rhombohedral Mg₈Sc₁₅AlO₃₂ in R3̄m
functional: PBE0
remark: without LO-TO splitting
highest zone-center phonon frequency: 660 cm-1

cubic pyrochlore Ca₂Ta₂O₇
functional: DFT-r2SCAN
remark: without LO-TO splitting
highest zone-center phonon frequency: 911 cm-1

CoB in Cmcm, +2.25% shear strain between [010] and [100]
functional: DFT-r2SCAN
remark: without LO-TO splitting
highest zone-center phonon frequency: 711 cm-1

monoclinic La₂Hf₂O₇ in C2/m
functional: r2SCAN+D3(BJ)-ATM
remark: without LO-TO splitting
highest zone-center phonon frequency: 802 cm-1
measured: La2Hf2O7 (pyrochlore, Fd-3m): highest zone-centre phonon 755 cm⁻¹ (powder, highest Raman-active mode, F2g, Raman spectroscopy)